DFT results

* VRh in Cmmm, +1.6% uniaxial strain along [001], other dimensions held: DFT-PBEsol wavenumber of the lowest-lying optical phonon at the Brillouin zone centre (negative if imaginary) 137.3 cm-1
* LaLuO3 in P3m1, +1.6% biaxial strain in the (11-20) plane: DFT-PBEsol (remark: doubtful) electron band mass 1.10 m0